## NiMn$_{3}$Zr$_{2}$ (space group #194), double counting: fixed, bands: r2scan, kelvin: 600
r2SCAN+DMFT at 600 K with a fixed double counting results
magnetic-ion share of the DMFT DOS at the gap edge where that share is smaller (0 if gapless or if a wide band sets the gap): 0.00 %
electronic heat capacity coefficient by DMFT: 60.6 mJ/(mol K²)

## V$_{3}$HfP$_{2}$ (space group #107)
PBEsol+DMFT results
Sommerfeld coefficient γ: 15.756 mJ/(mol K²)

## PtTi$_{3}$ (space group #223)
PBEsol+DMFT results
Sommerfeld coefficient γ: 15.708 mJ/(mol K²)

## Sr3P4 (space group Fdd2)
r2SCAN+rVV10 results
lattice vibrational entropy at 50 K: 21.7 J/(mol K)
lattice vibrational entropy at 100 K: 73.5 J/(mol K)
lattice vibrational entropy at 200 K: 162.4 J/(mol K)
lattice vibrational entropy at 298 K: 224.0 J/(mol K)
lattice vibrational entropy at 600 K: 340.9 J/(mol K)
lattice vibrational entropy at 1000 K: 429.1 J/(mol K)